{"formula": "BaVWO6", "sg": "C2", "xc": "r2SCAN+U", "E_above_hull [meV atom⁻¹]": 48, "density [g/cm^3]": 5.87}
{"formula": "F-43m CuBr(110) on P-4m2 InGaP2(100) [zincblende (110)]", "xc": "r2SCAN+rVV10 with HSE06 band edges", "remark": "not checked against measurements", "Ev(CuBr) - Ev(InGaP2) [eV]": -0.24, "Ec(CuBr) - Ec(InGaP2) [eV]": 0.17}
{"formula": "Ir3In", "sg": "Pm-3m", "case": "at the lattice parameters of Pt3In", "xc": "HSE06", "remark": "without LO-TO splitting", "ω_max(Γ) [cm^-1]": 182}
{"formula": "MgPb3S3Se", "sg": "P1", "case": "point defect V_Pb^0 (site 1 of 3), relative to the pure elements, supercell of 32 atoms", "xc": "r2SCAN", "E_form [eV]": 2.40}
{"formula": "KAuH", "sg": "C2/m", "xc": "r2SCAN", "conduction-band effective mass [mₑ]": 0.46}
{"formula": "crystalline Al3Ag on amorphous ZrO2", "xc": "r2SCAN", "remark": "a learned potential made the glass", "vacuum work function of the separated metal slab [eV]": 4.136, "work per unit area to separate the interface without relaxation [J/m²]": 2.113}
{"formula": "K4H3Br", "sg": "P-3m1", "xc": "r2SCAN+rVV10 shifted to the HSE06 gap", "long-wavelength refractive index": 1.61, "high-frequency relative permittivity": 2.59, "optical constant n at 589 nm": 1.65, "Δn(λ → ∞)": 0.005, "Δn(589 nm)": 0.008, "Abbe number Vd": 22}
{"formula": "Y6MgIn", "sg": "P4/mmm", "xc": "r2SCAN", "net magnetization [T]": 0.16, "P(EF) [%]": 43}
{"formula": "CoPt2O6", "sg": "P-31m", "case": "at 600 K", "xc": "r2SCAN+U", "cutoff frequency for 50% of the phonon heat transport [cm^-1]": 92, "cutoff frequency for 90% of the phonon heat transport [cm^-1]": 187}
{"formula": "Cs2LiRhF6", "sg": "Fm-3m", "xc": "PBEsol", "remark": "without LO-TO splitting", "ω_max(Γ) [cm^-1]": 487}
{"formula": "Ni2RuSe4", "sg": "P-1", "xc": "r2SCAN", "electron occupation of the 3d subshell per nickel atom": 8.7, "centroid of the occupied Ni 3d PDOS (EF = 0) [eV]": -2.24, "electron occupation of the 4d subshell per ruthenium atom": 7.1, "centroid of the occupied Ru 4d PDOS (EF = 0) [eV]": -2.51, "electron occupation of the 4p subshell per selenium atom": 4.3, "centroid of the occupied Se 4p PDOS (EF = 0) [eV]": -4.29}
{"formula": "Si(111) deposited on SrAu2O4(110)", "xc": "r2SCAN+rVV10", "interface separation energy [J/m²]": 3.88, "shortest interatomic distance across the interface [Å]": 1.58, "interface dipole Δ [eV]": -1.12}
{"formula": "RbCaInCl6", "sg": "P-31c", "xc": "r2SCAN+rVV10 shifted to the HSE06 gap", "ordinary index no at 589 nm (E ⊥ c)": 1.67, "refractive index nc at 589 nm": 1.65}
{"formula": "BaLa5In4", "sg": "P4/mmm", "xc": "r2SCAN", "5d-projected local density of states at the Fermi level per eV per barium atom": 0.99, "5d-projected local density of states at the Fermi level per eV per lanthanum atom": 0.67, "4f-projected local density of states at the Fermi level per eV per lanthanum atom": 0.066, "5s-projected local density of states at the Fermi level per eV per indium atom": 0.040, "5p-projected local density of states at the Fermi level per eV per indium atom": 0.23}
{"formula": "Li2Ge2S5", "sg": "Imm2", "xc": "r2SCAN+rVV10", "Fröhlich αe": 0.82, "large-polaron binding energy Ep (electrons) [meV]": 38.0, "electron large-polaron effective mass [mₑ]": 0.410, "dimensionless Fröhlich parameter α (holes)": 1.45, "large-polaron binding energy Ep (holes) [meV]": 68.6, "hole large-polaron effective mass [mₑ]": 1.560}
{"formula": "Ag2MgSiTe4", "sg": "I-42m", "xc": "r2SCANh", "E_f [eV/atom]": -0.38}
{"formula": "BaAg2SbAs", "sg": "P4/nmm", "xc": "r2SCAN+rVV10", "Drude plasma energy ħΩ_p [eV]": 4.11, "Fermi velocity vF (rms) [×10⁵ m/s]": 6.29, "interconnect figure of merit ρλ [×10⁻¹⁶ Ω m²]": 20.3, "lowest plasma frequency ωp [eV]": 2.14, "maximum Drude plasma frequency [eV]": 4.79, "resistivity × MFP along the best axis [×10⁻¹⁶ Ω m²]": 15.1}
{"formula": "Sr3MoS6", "sg": "C2/m", "xc": "SevenNet-0 (machine-learned potential)", "remark": "doubtful: it relaxed to a cell whose proportions differ from the given one's by over 8%", "E_f [eV/atom]": -1.32}
{"formula": "CeZn5", "sg": "P6/mmm", "xc": "r2SCAN", "electron occupation of the 5d subshell per cerium atom": 3.2, "centroid of the occupied Ce 5d PDOS (EF = 0) [eV]": -2.21, "electron occupation of the 4f subshell per cerium atom": 1.2, "centroid of the occupied Ce 4f PDOS (EF = 0) [eV]": -0.37, "electron occupation of the 3d subshell per zinc atom": 10, "centroid of the occupied Zn 3d PDOS (EF = 0) [eV]": -7.64}
{"formula": "Na2NiN", "sg": "P-3m1", "xc": "r2SCAN", "total magnetic moment per atom [μB per atom]": 0.00}
{"formula": "Ba2UNpS6", "sg": "P21/c", "xc": "r2SCAN+rVV10 shifted to the HSE06 gap", "computed onset energy in excess of the band gap Eg [eV]": 0.04, "direct absorption edge (α = 10 μm⁻¹) [eV]": 1.31, "α at 589 nm (direct transitions only) [per μm]": 12, "ideal solar cell efficiency η (thickness L = 0.5 μm, direct absorption) [%]": 30.6}
{"formula": "Sc6PdSn2", "sg": "P-62m", "xc": "r2SCAN", "computed VBM–CBM gap [eV]": 0.00}
{"formula": "Cr(110) coating on LiCl(001) (rock salt type)", "xc": "r2SCAN+rVV10", "remark": "this method failed a lab check: a work of adhesion's change between two substrates", "work of interfacial separation per unit area [J/m²]": 0.52, "Wad (capped at 2γ_metal) [J/m²]": 0.52, "Young–Dupré contact angle [°]": 147}
{"formula": "FeNiAs6", "sg": "C2/m", "xc": "r2SCAN", "E_f [eV/atom]": -0.20}